Calculated properties

At the r²SCAN+U level, monoclinic Br8K2NpSn in P2/m shows a band centre from the valence band top (filled shells, Sn 5s) of -5.02 eV, an electrons per atom (filled shells, Sn 5p) of 1.4, an electrons per atom (filled shells, Br 4p) of 5.4 and a band centre from the valence band top (filled shells, Br 4p) of -2.19 eV.

At the r²SCAN+rVV10 level, monoclinic Br6NaRb2Tl in P2_1/c shows a band centre from the valence band top (filled shells, Br 4p) of -0.84 eV.

According to r²SCAN+rVV10, monoclinic Ag2Cl6CsLa in C2/c has a band centre from the valence band top (filled shells, La 4f) of -1.73 eV, an electrons per atom (filled shells, Cl 3p) of 5.6 and a band centre from the valence band top (filled shells, Cl 3p) of -2.34 eV.

At the r²SCAN+rVV10 level, trigonal AcCdCl6K in P-31c shows a band centre from the valence band top (filled shells, Ac 5f) of -0.93 eV, an electrons per atom (filled shells, Cl 3p) of 5.6 and a band centre from the valence band top (filled shells, Cl 3p) of -0.85 eV.

At the r²SCAN+rVV10 level, trigonal Ga2Mg2S3Se2 in P-3m1 shows a band centre from the valence band top (filled shells, S 3p) of -1.95 eV.

According to r²SCAN+U+rVV10, hexagonal Br9Tl3V2 in P6_3/mmc has a band centre from the valence band top (filled shells, Br 4p) of -2.14 eV.

According to r²SCAN+rVV10, orthorhombic Cs2HgSe4Zr in Fddd has a band centre from the valence band top (filled shells, Se 4p) of -1.25 eV.

At the r²SCAN+rVV10 level, Cs2ThBr2Cl4 in C2/m shows a band centre from the valence band top (filled shells, Br 4p) of -0.69 eV, an electrons per atom (filled shells, Cl 3p) of 5.5 and a band centre from the valence band top (filled shells, Cl 3p) of -1.28 eV.

At the r²SCAN+rVV10 level, orthorhombic Ca2GeTe4 in Pnma shows a band centre from the valence band top (filled shells, Te 5p) of -1.57 eV.

According to r²SCAN+rVV10, CsTl(SH)2 in I4/m has a band centre from the valence band top (filled shells, H 1s) of -4.40 eV, an electrons per atom (filled shells, S 3p) of 4.8 and a band centre from the valence band top (filled shells, S 3p) of -1.66 eV.

According to r²SCAN+rVV10, tetragonal Cl12Cs4InSb in P4/mmm has a band centre from the valence band top (filled shells, Sb 5s) of -11.05 eV, an electrons per atom (filled shells, Sb 5p) of 2.2, an electrons per atom (filled shells, Cl 3p) of 5.5 and a band centre from the valence band top (filled shells, Cl 3p) of -1.67 eV.

At the r²SCAN+rVV10 level, rhombohedral Cs4Se9Sn3Sr in R3 shows a band centre from the valence band top (filled shells, Se 4p) of -1.34 eV.

At the r2SCAN level, MnCr2HfS6 in R3 shows a band centre from the valence band top (filled shells, S 3p) of -3.25 eV.

At the r2SCAN level, monoclinic Li3NpS6V2 in C2/m shows a band centre from the valence band top (filled shells, S 3p) of -3.06 eV.

At the r²SCAN+U level, orthorhombic Br7Ce2Rb in Cmmm shows a band centre from the valence band top (filled shells, Br 4p) of -2.18 eV.

According to r²SCAN+rVV10, tetragonal Br5Hg6Se4Tl in I4/m has a band centre from the valence band top (filled shells, Se 4p) of -2.42 eV, an electrons per atom (filled shells, Br 4p) of 5.6 and a band centre from the valence band top (filled shells, Br 4p) of -1.32 eV.

According to r²SCAN+rVV10, orthorhombic AgRaTe3Y in Cmcm has a band centre from the valence band top (filled shells, Te 5p) of -2.23 eV.

According to r²SCAN+rVV10, BiHg4S2Cl5 in P21 has a band centre from the valence band top (filled shells, S 3p) of -2.21 eV, an electrons per atom (filled shells, Cl 3p) of 5.6 and a band centre from the valence band top (filled shells, Cl 3p) of -1.91 eV.

According to r²SCAN+rVV10, monoclinic AgBiSrTe3 in P2_1/m has a band centre from the valence band top (filled shells, Te 5s) of -10.77 eV, an electrons per atom (filled shells, Te 5p) of 4.8 and a band centre from the valence band top (filled shells, Te 5p) of -2.25 eV.

According to r²SCAN+rVV10, trigonal Br6KPaRb in P-31c has a band centre from the valence band top (filled shells, Pa 5f) of -1.31 eV, an electrons per atom (filled shells, Br 4p) of 5.4 and a band centre from the valence band top (filled shells, Br 4p) of -3.30 eV.